formula, symmetry, functional, result
PdAu8In2, C2/m, r2SCAN, absorptive part ε2 of the interband dielectric function averaged from 800 to 2500 nm 32
Pb2AuNpO8, C2/m, r2SCAN, plasma frequency 2.27 eV; √⟨v_F²⟩ 4.25 ×10⁵ m/s; product of electrical resistivity ρ and carrier mean free path λ 42.3 ×10⁻¹⁶ Ω m²; lowest free-carrier plasma energy 0.80 eV; highest plasma frequency ωp in any direction 3.11 eV; ρ0λ along the best axis 23.0 ×10⁻¹⁶ Ω m²